SrThB2O6 (R-3) | r2SCAN | field gradient Vzz (Sr) -3.98 ×10²¹ V/m² | field gradient's asymmetry (Sr) 0.00 | quadrupole coupling size (Sr) 29.4 MHz | highest NQR line (Sr) 4.90 MHz | field gradient Vzz (Th) -28.0 ×10²¹ V/m² | field gradient's asymmetry (Th) 0.00